First-principles data

According to r2SCAN+SOC, SrCu4P2 [R-3m] has a unit cell volume (hexagonal axes, 21 atoms) of 328.1 Å³.
At the DFT-LDA level, rutile (titania) shows a volume of the conventional unit cell of 60.63 Å³ and a number of atoms in the cell of 6.
According to MEAM (force field), B19 TiPt [Pmma, no. 51] has a volume of the conventional unit cell (Z = 2) of 63.22 Å³ and a volume per atom of 15.81 Å³.
At the r2SCAN+SOC level, tetragonal La4AuGa [P4/mmm, no. 123] shows a conventional cell volume (Z = 1) of 177.2 Å³.
According to r2SCAN meta-GGA, Cu2BeSiTe4 [I-42m] has a unit cell volume of 401.8 Å³ and a number of atoms in the cell of 16.
At the rigid-ion Morse (force field) level, zinc aluminate spinel [Fd-3m, no. 227] shows a cell volume V (Z = 8) of 522.1 Å³.
According to r2SCAN+SOC, orthorhombic Sc4P3S [Cmmm, no. 65] has a unit cell volume of 296.2 Å³, a number of atoms in the cell of 16 and a volume per atom of 18.52 Å³.
According to r2SCAN+rVV10, SiC [P63/mmc] has a unit cell volume of 59.14 Å³ and a number of formula units Z of 2.
At the HSE06 hybrid DFT level, tetragonal barium yttrium tantalate shows a unit cell volume (Z = 2) of 300.0 Å³ and a volume per atom of 15.00 Å³.
According to MACE-MPA-0 (machine-learned potential), RuCu2Co2 [I4/mmm] has a volume of the conventional unit cell (Z = 2) of 120.4 Å³.
According to r2SCAN meta-GGA, AuCuIn [I4/mmm] has a unit cell volume (Z = 4) of 213.5 Å³.
At the r2SCAN+U level, rhombohedral Y3CrO6 [R-3, no. 148] shows a volume of the unit cell (hexagonal axes) of 806.4 Å³ and a number of formula units Z of 6.
At the DFT (PBE) level, tetragonal HoAu2 [I4/mmm, no. 139] shows a volume of the conventional unit cell (Z = 2) of 125.7 Å³.
According to DFT (PBEsol), K2LiMnF6 [Fm-3m] has a unit cell volume of 506.1 Å³ and a number of formula units Z of 4.
At the r2SCAN meta-GGA level, t-hafnia shows a unit cell volume of 66.56 Å³ and a number of formula units Z of 2.
According to PET-OMAD-S+D3(BJ) (machine-learned potential), monoclinic BiSbS3 [C2/m, no. 12] has a unit cell volume of 443.3 Å³ and a number of atoms in the cell of 20.
At the RPBE level, CsLu7Se11 [Cmce] shows a unit cell volume (152 atoms) of 4609 Å³.
At the vdW-DF2 level, monoclinic PZT 50/50 [Cm, no. 8] shows a cell volume (20 atoms) of 300.0 Å³.
According to r2SCAN meta-GGA, rhombohedral Al2NP [R3m, no. 160] has a unit cell volume (hexagonal axes) of 179.7 Å³ and a number of formula units Z of 3.
According to r2SCAN-L, trigonal Mg4SiGeO8 [P3m1, no. 156] has a conventional cell volume (14 atoms) of 149.0 Å³ and a volume per atom of 10.65 Å³.
At the PET-OMat-S (machine-learned potential) level, rhombohedral CsAgBr2 [R-3m, no. 166] shows a unit cell volume (hexagonal axes) of 418.7 Å³ and a number of formula units Z of 3.
According to r2SCAN meta-GGA, Te [Pm-3m] has a unit cell volume (1 atom) of 32.39 Å³.
At the MACE-MPA-0 (machine-learned potential) level, AuCu3-type LaPd3 shows a unit cell volume of 76.81 Å³ and a number of formula units Z of 1.
According to PW91, tetragonal NbMoRu6 [P4/mmm, no. 123] has a unit cell volume of 117.2 Å³ and a number of formula units Z of 1.